Computed values

Compound  Space group  Method  Remark  Result
Hf2TiN2  #12  DFT-r2SCAN  -  volume of the unit cell 260.0 Å³; number of formula units Z 4
Zr3GeO8  #12  MACE-MPA-0 (machine-learned potential)  -  volume of the unit cell 297.1 Å³; number of formula units Z 2
NbN  #186  DFT-r2SCAN  -  conventional cell volume (Z = 2) 52.52 Å³
VPd2Ag  #123  DFT-r2SCAN  -  cell volume V (4 atoms) 59.92 Å³; volume per atom 14.98 Å³
rhombohedral Sb  R-3m  rev-vdW-DF2  -  cell volume V (hexagonal axes) 187.8 Å³; number of atoms in the cell 6; volume per atom 31.30 Å³
epsilon-Ag2V4O11  #12  DFT-r2SCAN  -  cell volume V 407.0 Å³; number of formula units Z 2
Pb4Br4ICl3  #8  rVV10  -  cell volume V 820.2 Å³; number of formula units Z 2; volume per atom 34.18 Å³
HfZr2Pt4Ge4  Immm  DFT-PBEsol  -  volume of the unit cell (Z = 2) 371.2 Å³; volume per atom 16.87 Å³
Co2NiCu3Sn6  R-3  DFT-r2SCAN  -  conventional cell volume (hexagonal axes, Z = 3) 634.4 Å³
TiTa3C3  #160  DFT (LDA)  -  conventional cell volume (hexagonal axes) 243.5 Å³; number of atoms in the cell 21
LiNi2  Imma  HSE12s  doubtful  unit cell volume 158.2 Å³; number of formula units Z 4
Ti2RuOs4Ge3  #166  DFT-r2SCAN  -  unit-cell volume (hexagonal axes) 419.7 Å³; number of formula units Z 3
LuCuO2  #166  DFT-PBEsol  -  volume of the conventional unit cell (hexagonal axes) 171.6 Å³; number of formula units Z 3
SrCaCu  Pnma  DFT-r2SCAN  -  cell volume V (Z = 4) 412.3 Å³; volume per atom 34.36 Å³
AgCuZnSiTe4  #7  DFT-r2SCAN  -  conventional cell volume (Z = 2) 451.2 Å³
VZn3  #123  DFT-r2SCAN  -  unit-cell volume (4 atoms) 55.60 Å³